DFT results

| Crystal | Symmetry | lab value | Theory | Remark | Bulk modulus B_0 [GPa] |
|---|---|---|---|---|---|
| InAuTi4 | Cmmm | - | DFT-r2SCAN | - | 124 |
| Au(AsF6)2 | P-1 | - | r2SCAN+rVV10 | - | 21 |
| vanadyl difluoride (VOF2) | Cc | - | r2SCAN+U | - | 27 |
| Y2GaSbO7 | Imma | - | DFT-r2SCAN | - | 192 |
| RhW | P4/mmm | - | DFT (LDA) | - | 346 |
| Au6Sr2Si3 | P-62m | - | DFT-r2SCAN | - | 83 |
| HgZn4O5 | I4/m | - | SevenNet-0 (machine-learned potential) | - | 126 |
| Ni2Hf2Mg | P4/mbm | - | DFT-r2SCAN | - | 126 |
| γ-manganese dioxide | C2/m | MnO2 (pyrolusite, P42/mnm): bulk modulus = 260 GPa (isothermal) | DFT-r2SCAN | not the ground state | 179 |
| orthorhombic praseodymium borate | - | - | DFT-r2SCAN | - | 121 |
| Al6PtLa2Si4 | R-3m | - | DFT-r2SCAN | - | 88 |
| Y3TiO6 | R3 | - | DFT-PBEsol | - | 155 |